Calculated properties

* Ca7In2Ga (No. 15): r2SCAN Ga 4p PDOS per atom integrated over occupied states 3.7, centre of gravity of the occupied Ga 4p states with respect to the Fermi energy -1.01 eV
* CaW2O6 (C2/m): r²SCAN+U W 5d PDOS per atom integrated over occupied states 3.2, W 5d-band center vs. VBM (occupied states) -4.88 eV, O 2p PDOS per atom integrated over occupied states 5.0, O 2p-band center vs. VBM (occupied states) -4.19 eV
* La6C2O2N (No. 12): r2SCAN La 5d PDOS per atom integrated over occupied states 1.7, centre of gravity of the occupied La 5d states with respect to the Fermi energy -2.25 eV, La 4f PDOS per atom integrated over occupied states 0.2, centre of gravity of the occupied La 4f states with respect to the Fermi energy -2.26 eV, C 2p PDOS per atom integrated over occupied states 3.1, centre of gravity of the occupied C 2p states with respect to the Fermi energy -1.52 eV
* CsK2NpO4 (No. 12): r²SCAN+U Np 5f PDOS per atom integrated over occupied states 3.7, Np 5f-band center vs. VBM (occupied states) -1.59 eV, O 2p PDOS per atom integrated over occupied states 4.8, O 2p-band center vs. VBM (occupied states) -2.72 eV
* Ba3GaN3 (No. 176): r2SCAN N 2p PDOS per atom integrated over occupied states 4.5, N 2p-band center vs. VBM (occupied states) -1.19 eV
* LiTl(NO3)2 (No. 15): r2SCAN O 2p PDOS per atom integrated over occupied states 4.5, O 2p-band center vs. VBM (occupied states) -3.27 eV
* TaRhIrCu (No. 216): r2SCAN Cu 3d PDOS per atom integrated over occupied states 9.7, centre of gravity of the occupied Cu 3d states with respect to the Fermi energy -2.78 eV
* MnCr2Ti3(PO4)6 (P1): r²SCAN+U Mn 3d PDOS per atom integrated over occupied states 5.2, Mn 3d-band center vs. VBM (occupied states) -2.37 eV, Cr 3d PDOS per atom integrated over occupied states 4.3, Cr 3d-band center vs. VBM (occupied states) -2.03 eV, Ti 3d PDOS per atom integrated over occupied states 1.9, Ti 3d-band center vs. VBM (occupied states) -6.44 eV
* MnPd4Au3 (No. 139): r2SCAN Mn 3d PDOS per atom integrated over occupied states 5.4, centre of gravity of the occupied Mn 3d states with respect to the Fermi energy -3.01 eV, Pd 4d PDOS per atom integrated over occupied states 9.4, centre of gravity of the occupied Pd 4d states with respect to the Fermi energy -2.26 eV, Au 5d PDOS per atom integrated over occupied states 9.7, centre of gravity of the occupied Au 5d states with respect to the Fermi energy -4.17 eV
* C8H24N4O20P4 (No. 2): r²SCAN+rVV10 C 2p PDOS per atom integrated over occupied states 2.3, C 2p-band center vs. VBM (occupied states) -5.13 eV, H 1s PDOS per atom integrated over occupied states 0.5, H 1s-band center vs. VBM (occupied states) -6.00 eV, P 3p PDOS per atom integrated over occupied states 1.2, P 3p-band center vs. VBM (occupied states) -5.67 eV
* FeAlO3 (Pnma): r²SCAN+U Fe 3d PDOS per atom integrated over occupied states 5.7, Fe 3d-band center vs. VBM (occupied states) -5.49 eV, Al 3p PDOS per atom integrated over occupied states 0.7, Al 3p-band center vs. VBM (occupied states) -4.27 eV, O 2p PDOS per atom integrated over occupied states 5.2, O 2p-band center vs. VBM (occupied states) -2.76 eV
* TlPa(BO3)2 (No. 15): r2SCAN Pa 5f PDOS per atom integrated over occupied states 1.4, Pa 5f-band center vs. VBM (occupied states) -2.09 eV, B 2p PDOS per atom integrated over occupied states 1.0, B 2p-band center vs. VBM (occupied states) -4.15 eV, O 2p PDOS per atom integrated over occupied states 4.7, O 2p-band center vs. VBM (occupied states) -2.51 eV
* La2Co2Ge (C2/c): r2SCAN Ge 4s PDOS per atom integrated over occupied states 1.4, centre of gravity of the occupied Ge 4s states with respect to the Fermi energy -8.64 eV, Ge 4p PDOS per atom integrated over occupied states 3.0, centre of gravity of the occupied Ge 4p states with respect to the Fermi energy -2.54 eV
* C2H4NaO6P (No. 13): r²SCAN+rVV10 H 1s PDOS per atom integrated over occupied states 0.5, H 1s-band center vs. VBM (occupied states) -5.45 eV, C 2p PDOS per atom integrated over occupied states 2.2, C 2p-band center vs. VBM (occupied states) -5.10 eV, P 3p PDOS per atom integrated over occupied states 1.1, P 3p-band center vs. VBM (occupied states) -4.83 eV
* LaTcSiN (No. 129): r2SCAN La 5d PDOS per atom integrated over occupied states 1.6, centre of gravity of the occupied La 5d states with respect to the Fermi energy -3.36 eV, La 4f PDOS per atom integrated over occupied states 0.2, centre of gravity of the occupied La 4f states with respect to the Fermi energy -2.59 eV, Tc 4d PDOS per atom integrated over occupied states 6.2, centre of gravity of the occupied Tc 4d states with respect to the Fermi energy -2.51 eV
* LaRuZn2 (No. 15): r2SCAN Zn 3d PDOS per atom integrated over occupied states 10, centre of gravity of the occupied Zn 3d states with respect to the Fermi energy -7.24 eV
* Fe4Rh2Pd2Pt (No. 12): r2SCAN Fe 3d PDOS per atom integrated over occupied states 6.5, centre of gravity of the occupied Fe 3d states with respect to the Fermi energy -3.41 eV, Rh 4d PDOS per atom integrated over occupied states 8.4, centre of gravity of the occupied Rh 4d states with respect to the Fermi energy -2.65 eV, Pd 4d PDOS per atom integrated over occupied states 9.3, centre of gravity of the occupied Pd 4d states with respect to the Fermi energy -3.39 eV